* ordered Pd3Te1.5Se0.5 [R3]: r2SCAN lowest optical-branch frequency at the BZ center (negative for an imaginary mode) 74.32 cm-1
* V2CSn MAX phase [P63/mmc]: HSE06 lowest optical-branch frequency at the BZ center (negative for an imaginary mode) 77.25 cm-1
* ordered FrMnBr0.5Cl2.5 [Amm2], +2.4% uniaxial strain along [100], other dimensions held: r2SCAN (remark: not the ground state) lowest optical-branch frequency at the BZ center (negative for an imaginary mode) 20.57 cm-1
* TiAgAl [Immm]: PBEsol lowest optical-branch frequency at the BZ center (negative for an imaginary mode) 80.13 cm-1, electron-phonon coupling constant λ 0.547, electron mean free path at 300 K 2.795 nm
* TeAsI [P63mc]: r²SCAN+D3(BJ) lowest optical-branch frequency at the BZ center (negative for an imaginary mode) 19.28 cm-1
* Nb8Cd [I4/mmm]: PBEsol lowest optical-branch frequency at the BZ center (negative for an imaginary mode) 94.89 cm-1
* ZrS2 (zirconium(IV) sulfide) [R-3m], -0.5% biaxial strain in the (0001) plane: HSE06+D3(BJ) lowest optical-branch frequency at the BZ center (negative for an imaginary mode) 26.41 cm-1
* TiNbMn4 [F-43m]: PBEsol lowest optical-branch frequency at the BZ center (negative for an imaginary mode) 157.9 cm-1
* MoCo3 [Pmmn]: EAM (force field) (remark: doubtful: it relaxed to a cell whose proportions differ from the given one's by over 8%) lowest optical-branch frequency at the BZ center (negative for an imaginary mode) -50.79 cm-1
* magnetite (ferroferric oxide), +1.5% uniaxial strain along [001]: r2SCAN lowest optical-branch frequency at the BZ center (negative for an imaginary mode) 133.1 cm-1
* Cu2TiCl6 [R3], on the lattice of Cu2SnCl6: rVV10 lowest optical-branch frequency at the BZ center (negative for an imaginary mode) 57.38 cm-1
* PtPd2Al [P4/mmm]: r2SCAN lowest optical-branch frequency at the BZ center (negative for an imaginary mode) 108.8 cm-1
* ordered Hg0.8Zn0.2Se0.4Te0.6 [R3m]: PET-OMat-S (machine-learned potential) lowest optical-branch frequency at the BZ center (negative for an imaginary mode) 17.36 cm-1
* Hf3S3SeTe2 [P31m]: HSE06+D3(BJ) lowest optical-branch frequency at the BZ center (negative for an imaginary mode) 63.86 cm-1
* Bi2SSe2 [R-3m]: rVV10 lowest optical-branch frequency at the BZ center (negative for an imaginary mode) 38.48 cm-1, κ_l,avg (300 K) 2.171 W/m-K, κ_L perpendicular to c at 300 K 2.712 W/m-K, κ_L along the c axis at 300 K 1.090 W/m-K, lattice thermal conductivity (κ_xx + κ_yy + κ_zz)/3 at 300 K with one isotope per element 2.180 W/m-K
* Ba2AuCu [R3m], -2.4% uniaxial strain along [1-100]: PBEsol lowest optical-branch frequency at the BZ center (negative for an imaginary mode) 46.38 cm-1